Simulation summary

Task: estimate the DFT (r2SCAN) result for L12 ScPt3 (space group Pm-3m).
Answer: unit cell volume 63.22 Å³ and number of atoms in the cell 4

Q: What does r2SCAN+rVV10 give for CoSn-type PtTl?
A: The conventional cell volume is 129.1 Å³ and the number of formula units Z is 3.